According to r2SCAN+U+rVV10, PdMnCl6 (P-31m) has a theoretical least direct gap of 0.95 eV.

According to r²SCAN, BaAu2In5 (C2/m) has a width of hyperbolic range of 0.00 eV and a mean interband ε2 from 800 to 2500 nm of 49.

At the HSE06 + SOC level, negative charge carriers (e⁻) in Ti2HfBa3O9 (P-3m1) shows a highest power factor over relaxation time (300 K) of 24 ×10¹⁰ W/(m K² s), a highest power factor over relaxation time (600 K) of 63 ×10¹⁰ W/(m K² s) and a highest power factor over relaxation time (900 K) of 94 ×10¹⁰ W/(m K² s).

At the r2SCAN+SOC level, neutral aluminum on the ruthenium site in Al6Cu2CoRu (P3m1) (40-atom supercell) shows a density of states within about 0.4 eV of the Fermi level of 0.262 states/eV per atom.

According to HSE06 + SOC, yttrium nitride (P63/mmc) has a undoped conductivity over relaxation time (900 K) of 0.00016 ×10¹⁸ per Ω m s.

At the GGA-PBEsol level, Cu2CdSiSe4 (Pmn21) (-1% uniaxial strain along [100]) shows a volume of 21.8 Å³ per atom.

According to r2SCAN+rVV10, MnSbSe4 (P2/m) has a states at the Fermi level per eV per atom of its element (Mn 3d) of 0.49, a states at the Fermi level per eV per atom of its element (Sb 5s) of 0.25, a states at the Fermi level per eV per atom of its element (Sb 5p) of 0.047 and a states at the Fermi level per eV per atom of its element (Se 4p) of 0.32.

According to r²SCAN, amorphous SiO2-doped HfO2 (6 mol% SiO2) (remark: a learned potential made the glass) has a static dielectric constant of 16.919.